## rhombohedral perovskite KNbO3
PBEsol results
static k value: 43.8
experiment: KNbO3 (perovskite, Amm2): static permittivity = 700 (298 K)

## LaCu3Co4O12 [#204]
r2SCAN+U results
static k value: 13.7

## Cs4TlZr7Ti4Nb7O42 [#1]
r2SCANh results
static k value: 16.2

## FrTl2NbS4 [#121], uniaxially strained by +0.8% along [110]
r2SCAN results
static k value: 16.2

## BiCuO2 [Immm]
r2SCAN results
static k value: 23.7

## BiInSe3 [#160]
r2SCAN and r2SCAN+rVV10 results
static k value: 38.7

## BaNiF5 [P212121]
r2SCAN+U and HSE06 results
static k value: 7.9

## In2GaF5 [#15]
r2SCAN and r2SCAN+rVV10 results
static k value: 21.7

## BaSrPdF6 [#41]
r2SCAN results
static k value: 6.7

## ZnV2O4 [#88]
PBEsol+U results
static k value: 12.9

## Li3BrICl [#9], (100) in-plane biaxial strain of +0.75%
PBEsol results
static k value: 5.1

## NiAs2O4 [#135]
r2SCAN+U and HSE06 results
static k value: 8.1

## ordered SnSe0.5S1.5 [#6]
r2SCAN and r2SCAN+rVV10 results
static k value: 14.0

## Na2PbGeCl6 [#146]
PBEsol results
static k value: 28.2

## LaTiF7 [#14]
r2SCAN results
static k value: 9.9

## SnHfSiGeO7 [#1], uniaxially strained by -1.2% along [001]
PBEsol results
static k value: 20.2